DFT results

Calculations on Li3Mg4Ni (P4/mmm) with r²SCAN yield a volume of 18.6 Å³/atom.